crystal  space group  theory  result
CuMg$_{2}$Co$_{3}$O$_{8}$  R3m  r²SCAN+U and HSE06  ε$_{∞}$ 10.2; ε$_{ionic}$ 4.29; refractive index 3.20; n$_{max}$ − n$_{min}$ 1.273; R (below E$_{g}$) 0.274; electronic polarizability 24.2 Å³ per formula unit
Ta$_{2}$Rh$_{2}$GaSb  I$\bar{4}$2d  r²SCAN  ε$_{∞}$ 18.4; ε$_{ionic}$ 7.93; refractive index 4.29; n$_{max}$ − n$_{min}$ 0.001; R (below E$_{g}$) 0.387; electronic polarizability 22.6 Å³ per formula unit
NaSmTe$_{2}$  R$\bar{3}$m  HSE  ε$_{∞}$ 6.61; refractive index 2.57; n$_{max}$ − n$_{min}$ 0.328; R (below E$_{g}$) 0.194; electronic polarizability 20.0 Å³ per formula unit
MnIn$_{2}$TiO$_{6}$  R3  r²SCAN+U and HSE06  ε$_{∞}$ 4.63; ε$_{ionic}$ 13.1; refractive index 2.15; n$_{max}$ − n$_{min}$ 0.081; R (below E$_{g}$) 0.133; electronic polarizability 15.5 Å³ per formula unit
CH$_{3}$NH$_{3}$AsO$_{2}$·H$_{2}$O  P2$_{1}$  r²SCAN and r²SCAN+rVV10  ε$_{∞}$ 2.58; ε$_{ionic}$ 2.69; refractive index 1.61; n$_{max}$ − n$_{min}$ 0.107; R (below E$_{g}$) 0.054; electronic polarizability 10.6 Å³ per formula unit
Cu$_{2}$ZnZrS$_{4}$  I$\bar{4}$2m  r²SCAN  ε$_{∞}$ 8.14; ε$_{ionic}$ 3.03; refractive index 2.85; n$_{max}$ − n$_{min}$ 0.101; R (below E$_{g}$) 0.231; electronic polarizability 26.7 Å³ per formula unit
garnet-type Co$_{3}$Al$_{2}$Si$_{3}$O$_{12}$  -  r²SCAN+U and HSE06  ε$_{∞}$ 3.39; ε$_{ionic}$ 13.9; refractive index 1.84; n$_{max}$ − n$_{min}$ 0.000; R (below E$_{g}$) 0.088; electronic polarizability 19.9 Å³ per formula unit
SrB12H12  P31c  r²SCAN  ε$_{∞}$ 2.95; ε$_{ionic}$ 1.76; refractive index 1.72; n$_{max}$ − n$_{min}$ 0.009; R (below E$_{g}$) 0.070; electronic polarizability 23.0 Å³ per formula unit